Computed values

Within WC, the Mg-Tl-Al compound Mg3Tl4Al2 (C2/m, No. 12) is found to have a unit-cell volume (18 atoms) of 418.2 Å³.
Within PBEsol, tin carbide (P63mc, No. 186) is found to have a unit-cell volume (Z = 4) of 127.4 Å³.
Within HSE06, Rb2(CO2)2(C2O4) (C2/m) is found to have a conventional cell volume (28 atoms) of 516.3 Å³.
Al4Te2SeS (P3m1, No. 156) was studied in optB88-vdW, where its unit cell volume equals 223.8 Å³ and its number of formula units Z equals 1.
SnGa2Si3O11 (P1, No. 1) was studied in SevenNet-l3i5+D3(BJ) (machine-learned potential), where its conventional cell volume (Z = 1) equals 236.7 Å³.
Within r2SCAN, CrFe2Rh (Pmm2) is found to have a unit cell volume of 51.56 Å³, a number of atoms in the cell of 4 and a volume per atom of 12.89 Å³.
Within r2SCAN, As8S3 (R32, No. 155) is found to have a unit cell volume (hexagonal axes, Z = 3) of 1052 Å³.
URb2O2F4 (C2/m, No. 12) was studied in r2SCAN, where its unit cell volume equals 326.0 Å³ and its number of formula units Z equals 2.
ZnAg2SiSe3S (Cm, No. 8) was studied in r2SCAN, where its unit cell volume (Z = 2) equals 371.5 Å³.
Within r2SCAN, CuCdFe4O8 (Cm) is found to have a unit cell volume of 312.2 Å³, a number of formula units Z of 2 and a volume per atom of 11.15 Å³.
rhombohedral potassium niobate (R3m, No. 160) was studied in PBE, where its conventional cell volume (hexagonal axes, Z = 3) equals 200.8 Å³.
Within r2SCAN, the Pt-Cu-Al compound Pt2Cu3Al5 (P4/mmm, No. 123) is found to have a unit-cell volume (Z = 1) of 135.8 Å³.
Within rev-vdW-DF2, YOI (R-3m) is found to have a unit cell volume (hexagonal axes, 18 atoms) of 420.4 Å³.
HfAg2SeO6 (Fm-3m, No. 225) was studied in HSE06, where its unit cell volume equals 452.0 Å³ and its number of formula units Z equals 4.
Within r2SCAN, LaIrSb (lanthanum iridium antimonide) (Pnma, No. 62) is found to have a unit cell volume of 280.6 Å³ and a number of atoms in the cell of 12.
Within PET-MAD-S 1.6 (machine-learned potential), In2AlN3 (P3m1) is found to have a unit-cell volume of 165.3 Å³ and a number of atoms in the cell of 12.
BeCu2Br4 (beryllium copper bromide) (I-42m, No. 121) was studied in PET-OMAD-S (machine-learned potential), where its unit cell volume equals 321.8 Å³ and its number of formula units Z equals 2.
YPt2 (Fd-3m) was studied in r2SCAN, where its unit cell volume equals 448.7 Å³, its number of formula units Z equals 8 and its volume per atom equals 18.70 Å³.
Cs2H2Te (C2/c, No. 15) was studied in PBEsol, where its volume of the conventional unit cell (20 atoms) equals 672.6 Å³ and its volume per atom equals 33.63 Å³.
MnNiP (P-62m) was studied in PET-OMat-S (machine-learned potential), where its unit cell volume (Z = 3) equals 101.9 Å³ and its volume per atom equals 11.33 Å³.
CaZrH4 (calcium zirconium hydride) (P4/mmm, No. 123) was studied in r2SCAN, where its conventional cell volume (Z = 1) equals 63.66 Å³.
cesium hexafluorobismuthate (R-3, No. 148) was studied in PET-OMat-S (machine-learned potential), where its cell volume V (hexagonal axes) equals 505.7 Å³ and its number of atoms in the cell equals 24.
Ti2Ba3O3S4 (P63, No. 173) was studied in CHGNet 0.3.0 (machine-learned potential), where its conventional cell volume equals 560.6 Å³ and its number of atoms in the cell equals 24.
the Mg-Ni-Ag compound Mg6Ni2Ag (P-3m1, No. 164) was studied in MACE-MPA-0 (machine-learned potential), where its conventional cell volume (9 atoms) equals 158.9 Å³ and its volume per atom equals 17.65 Å³.